DFT results

| crystal | space group | theory | result |
|---|---|---|---|
| MoSbOF9 | P21/c | r2SCAN+rVV10 | electron occupation of the 4d subshell per molybdenum atom 3.1; band center ε_4d − E_VBM of occupied Mo states -3.70 eV; electron occupation of the 5s subshell per antimony atom 0.6; band center ε_5s − E_VBM of occupied Sb states -7.02 eV; electron occupation of the 5p subshell per antimony atom 0.8; band center ε_5p − E_VBM of occupied Sb states -3.61 eV |
| C₁₆H₁₄CuIN₂S₃ | P-1, no. 2 | r2SCAN+rVV10 | electron occupation of the 2p subshell per nitrogen atom 3.3; band center ε_2p − E_VBM of occupied N states -5.61 eV; electron occupation of the 1s subshell per hydrogen atom 0.6; band center ε_1s − E_VBM of occupied H states -7.11 eV; electron occupation of the 3d subshell per copper atom 9.8; band center ε_3d − E_VBM of occupied Cu states -0.88 eV |
| ErPt2Si2 | I4/mmm | r2SCAN | electron occupation of the 5d subshell per erbium atom 2.1; DOS-weighted average of E − E_F over occupied Er 5d states -3.17 eV; electron occupation of the 5d subshell per platinum atom 9.0; DOS-weighted average of E − E_F over occupied Pt 5d states -4.43 eV; electron occupation of the 3p subshell per silicon atom 3.0; DOS-weighted average of E − E_F over occupied Si 3p states -4.58 eV |
| Sc11Pt4In9 | Cmmm | r2SCAN | electron occupation of the 3d subshell per scandium atom 1.8; DOS-weighted average of E − E_F over occupied Sc 3d states -2.08 eV; electron occupation of the 5d subshell per platinum atom 8.9; DOS-weighted average of E − E_F over occupied Pt 5d states -3.92 eV; electron occupation of the 5s subshell per indium atom 1.2; DOS-weighted average of E − E_F over occupied In 5s states -6.06 eV |
| La₂ScPt₄Sn₃ | P-4m2, no. 115 | r2SCAN | electron occupation of the 5d subshell per lanthanum atom 2.1; DOS-weighted average of E − E_F over occupied La 5d states -2.33 eV; electron occupation of the 4f subshell per lanthanum atom 0.2; DOS-weighted average of E − E_F over occupied La 4f states -1.93 eV; electron occupation of the 3d subshell per scandium atom 1.7; DOS-weighted average of E − E_F over occupied Sc 3d states -2.42 eV |
| Y₂Fe₂CP₂ | C2/m, no. 12 | r2SCAN | electron occupation of the 4d subshell per yttrium atom 2.2; electron occupation of the 3d subshell per iron atom 6.9; DOS-weighted average of E − E_F over occupied Fe 3d states -2.84 eV; electron occupation of the 2p subshell per carbon atom 3.3; DOS-weighted average of E − E_F over occupied C 2p states -4.01 eV; electron occupation of the 3p subshell per phosphorus atom 3.8 |
| Nd₂Ir₃Ge₅ | Ibam, no. 72 | r2SCAN | electron occupation of the 5d subshell per neodymium atom 2.3; DOS-weighted average of E − E_F over occupied Nd 5d states -2.87 eV; electron occupation of the 5d subshell per iridium atom 8.1; DOS-weighted average of E − E_F over occupied Ir 5d states -3.20 eV; electron occupation of the 4s subshell per germanium atom 1.4; DOS-weighted average of E − E_F over occupied Ge 4s states -9.26 eV |
| In7Ga | Fm-3m | r2SCAN | electron occupation of the 5s subshell per indium atom 1.3; DOS-weighted average of E − E_F over occupied In 5s states -4.53 eV; electron occupation of the 5p subshell per indium atom 1.7; DOS-weighted average of E − E_F over occupied In 5p states -3.79 eV; electron occupation of the 4s subshell per gallium atom 1.5; DOS-weighted average of E − E_F over occupied Ga 4s states -4.91 eV |
| Li₈PbSn₂ | R-3m, no. 166 | r2SCAN | electron occupation of the 6s subshell per lead atom 1.6; DOS-weighted average of E − E_F over occupied Pb 6s states -8.43 eV; electron occupation of the 6p subshell per lead atom 4.0; DOS-weighted average of E − E_F over occupied Pb 6p states -1.44 eV; electron occupation of the 5s subshell per tin atom 1.5; DOS-weighted average of E − E_F over occupied Sn 5s states -7.23 eV |
| C₈H₁₆Mn₃N₆O₁₆ | P-1, no. 2 | r2SCAN+U+rVV10 | electron occupation of the 3d subshell per manganese atom 5.2; band center ε_3d − E_VBM of occupied Mn states -2.47 eV; electron occupation of the 2p subshell per carbon atom 1.8; band center ε_2p − E_VBM of occupied C states -6.38 eV; electron occupation of the 2p subshell per oxygen atom 4.9; band center ε_2p − E_VBM of occupied O states -5.05 eV |
| Ti₂Ir₅Pt | Pbam, no. 55 | r2SCAN | electron occupation of the 3d subshell per titanium atom 2.8; DOS-weighted average of E − E_F over occupied Ti 3d states -2.69 eV; electron occupation of the 5d subshell per iridium atom 7.9; DOS-weighted average of E − E_F over occupied Ir 5d states -3.31 eV; electron occupation of the 5d subshell per platinum atom 8.8; DOS-weighted average of E − E_F over occupied Pt 5d states -4.15 eV |
| Cs₃Nb₂AsSe₁₁ | Cc, no. 9 | r2SCAN+rVV10 | electron occupation of the 5p subshell per cesium atom 6.0; band center ε_5p − E_VBM of occupied Cs states -7.93 eV; electron occupation of the 4d subshell per niobium atom 4.0; electron occupation of the 4s subshell per arsenic atom 1.8; band center ε_4s − E_VBM of occupied As states -10.62 eV; electron occupation of the 4p subshell per arsenic atom 3.0 |
| Ti₂Ru₅GeB₂ | P4/mbm, no. 127 | r2SCAN | electron occupation of the 3d subshell per titanium atom 2.7; DOS-weighted average of E − E_F over occupied Ti 3d states -2.12 eV; electron occupation of the 4d subshell per ruthenium atom 7.3; DOS-weighted average of E − E_F over occupied Ru 4d states -2.80 eV; electron occupation of the 4s subshell per germanium atom 1.2; DOS-weighted average of E − E_F over occupied Ge 4s states -9.88 eV |
| Pd₂CuSn | Fm-3m, no. 225 | r2SCAN | electron occupation of the 4d subshell per palladium atom 9.4; DOS-weighted average of E − E_F over occupied Pd 4d states -3.42 eV; electron occupation of the 3d subshell per copper atom 9.8; DOS-weighted average of E − E_F over occupied Cu 3d states -2.56 eV; electron occupation of the 5s subshell per tin atom 1.3; DOS-weighted average of E − E_F over occupied Sn 5s states -8.48 eV |
| La₂Au₄InAl₃ | P-4m2, no. 115 | r2SCAN | electron occupation of the 5d subshell per lanthanum atom 2.1; DOS-weighted average of E − E_F over occupied La 5d states -2.28 eV; electron occupation of the 4f subshell per lanthanum atom 0.1; DOS-weighted average of E − E_F over occupied La 4f states -1.92 eV; electron occupation of the 5d subshell per gold atom 9.5; DOS-weighted average of E − E_F over occupied Au 5d states -5.24 eV |
| Rh2PdSb | I4/mmm | r2SCAN | electron occupation of the 4d subshell per rhodium atom 8.5; DOS-weighted average of E − E_F over occupied Rh 4d states -2.43 eV; electron occupation of the 4d subshell per palladium atom 9.3; DOS-weighted average of E − E_F over occupied Pd 4d states -2.87 eV; electron occupation of the 5s subshell per antimony atom 1.5; DOS-weighted average of E − E_F over occupied Sb 5s states -10.69 eV |